Calculated properties

Q: What does r2SCAN give for Sr12Ga6Sn (space group Im-3)?
A: The cell volume is 1391 Å³, the number of atoms in the cell is 38 and the volume per atom is 36.61 Å³.

Task: estimate the HSE06 result for Sc2GeO4 (space group Fd-3m).
Answer: cell volume 737.2 Å³ and number of atoms in the cell 56

Q: What does HSE06 give for Zr4N2AsSb (space group P-6m2)?
A: The cell volume is 131.0 Å³ and the number of atoms in the cell is 8.

Task: estimate the r2SCAN result for Ag2B2SSe3 (space group C2).
Answer: cell volume 292.4 Å³ and number of formula units Z 2